D019 ZrNi3 (space group P6_3/mmc), neutral Ni vacancy, μ_Ni at the Ni-rich limit / r²SCAN / formation energy before geometry optimization 1.75 eV / total magnetic moment change ΔM 0.0 μB
Ge/Si(111) heterojunction with Mg on an interfacial Ge or Si site, 1.95×10¹⁴ cm⁻² / r²SCAN / energy change on moving the impurity from the main interface site to a substitutional site in the silicon interior 0.96 eV / energy at the substitutional site in the sixth Si atomic layer relative to the main interface site 0.97 eV / solute energy relative to the main interface site (Si site, third atomic layer on the Si side) 0.90 eV / energy at the substitutional site in the second Si atomic layer relative to the main interface site 0.89 eV / ΔE vs. main interface site (Si site, atomic layer 1 of Si) 0.69 eV / ΔE vs. main interface site (Ge site, atomic layer 1 of Ge) 0.17 eV